Simulation summary

According to r2SCAN+U, strontium vanadium oxide (Sr7V2O11) (I4/mmm, no. 139) has a unit cell volume (Z = 2) of 580.4 Å³.

At the rev-vdW-DF2 level, Pt4S6SeTe (P3m1, no. 156) shows a volume of the unit cell of 230.5 Å³, a number of formula units Z of 1 and a volume per atom of 19.21 Å³.

At the PBEsol+D3 level, indium nitride (InN) (F-43m, no. 216) shows a volume of the conventional unit cell of 121.8 Å³ and a number of formula units Z of 4.

According to PBEsol, Mn3P (I-4) has a cell volume V of 336.6 Å³, a number of formula units Z of 8 and a volume per atom of 10.52 Å³.

At the MACE-MPA-0 (machine-learned potential) level, Al4AsNP2 (R3m, no. 160) shows a unit cell volume (hexagonal axes, 24 atoms) of 448.1 Å³.

According to BEEF-vdW, ceria (CeO2) has a unit cell volume of 166.7 Å³ and a number of atoms in the cell of 12.

According to PBEsol, the Pd-Ga compound Pd5Ga3 (Pbam, no. 55) has a unit cell volume (16 atoms) of 228.8 Å³.

At the HSE06 level, Ta5V (Cmmm) shows a volume of the conventional unit cell of 208.6 Å³ and a number of formula units Z of 2.

According to PBEsol, CdO (Fm-3m) has a unit cell volume (Z = 4) of 103.2 Å³ and a volume per atom of 12.90 Å³.

At the GFN1-xTB (tight binding) level, zincblende AlP shows a volume of the unit cell of 172.0 Å³ and a number of formula units Z of 4.

According to MACE-MPA-0 (machine-learned potential), In4GaSb5 (R-3m) has a unit-cell volume (hexagonal axes) of 829.5 Å³, a number of atoms in the cell of 30 and a volume per atom of 27.65 Å³.

At the rVV10 level, AlAs2In2Sb (Imm2, no. 44) shows a cell volume (12 atoms) of 362.3 Å³.

At the r2SCAN+U level, Na2Ni(SeO4)2·2H2O (P-1) shows a volume of the conventional unit cell (Z = 1) of 202.0 Å³.

According to r²SCAN, tin oxide (SnO2) (P42/nmc, no. 137) has a volume of the unit cell of 68.57 Å³ and a number of formula units Z of 2.

At the PBE level, ZrO2 (P42/nmc) shows a cell volume V of 69.22 Å³ and a number of formula units Z of 2.

At the PET-OMAD-S (machine-learned potential) level, the Ba-Na-In compound Ba2NaIn (Fm-3m, no. 225) shows a unit cell volume of 635.6 Å³ and a number of atoms in the cell of 16.

According to PBE, the Mo-Cu-Al compound Mo2CuAl (P4/mmm, no. 123) has a cell volume V (4 atoms) of 58.59 Å³ and a volume per atom of 14.65 Å³.

According to PBEsol, CuPt-ordered InGaP2 (R3m) has a unit cell volume (hexagonal axes) of 272.4 Å³ and a number of formula units Z of 3.

At the MACE-MPA-0+D3(BJ) (machine-learned potential) level, Mo3S4Te2 (Cm, no. 8) shows a cell volume of 350.9 Å³ and a number of formula units Z of 2.

According to r²SCAN, gallium tantalum oxide (Ga2TaO3) (P21/c, no. 14) has a unit cell volume (Z = 12) of 972.7 Å³ and a volume per atom of 13.51 Å³.

According to PET-MAD-S 1.6 (machine-learned potential), lithium barium nitride (Li4BaN2) (I41/amd, no. 141) has a conventional cell volume (28 atoms) of 413.9 Å³ and a volume per atom of 14.78 Å³.

At the MACE-MPA-0 (machine-learned potential) level, CdAuAlS4 (R3m) (remark: doubtful: it relaxed to a cell whose proportions differ from the given one's by over 8%) shows a cell volume V (hexagonal axes, Z = 3) of 458.3 Å³.

At the r²SCAN level, SrPdUO6 (P-31c) shows a unit cell volume (18 atoms) of 271.6 Å³.

According to r2SCAN+U, nickel chromium oxide (NiCrO3) (R32, no. 155) has a cell volume (hexagonal axes) of 285.6 Å³ and a number of atoms in the cell of 30.